| Formula | Symmetry | Case | Functional | Result |
|---|---|---|---|---|
| Ni3VO5 | P-1, no. 2 | - | r²SCAN+U | largest atom-resolved magnetic moment 1.68 μB; μ_0M 0.13 T; energetic preference for ferromagnetism over the lowest-lying alternative ordering -52 meV per magnetic atom |
| K2NdP2S7 | P2_1/c, no. 14 | - | r²SCAN+rVV10 | average Bader charge of K 0.85 e; average Bader charge of Nd 1.98 e; average Bader charge of P 1.52 e; average Bader charge of S -0.96 e |
| Li3TlTiS4 | P-43m, no. 215 | Mg_Li defect | r²SCAN+rVV10 with HSE06 band edges | 0–0 transition energy for hole capture starting from charge state 0 2.77 eV; reorganisation energy λ for hole capture by a centre of charge 0 0.26 eV; average vibrational quantum for hole capture by a center of charge 0 45 meV; lower limit on the Huang–Rhys factor for hole capture by a center of charge 0 5.9; classical barrier for nonradiative hole capture in charge state 0 6.01 eV; luminescence band maximum for radiative capture of a hole by the defect with charge 0 2.51 eV |
| AcNi2As2 | P4/nmm, no. 129 | - | DFT (r2SCAN) | G-modulus 57 GPa; Young's modulus of elasticity 147 GPa |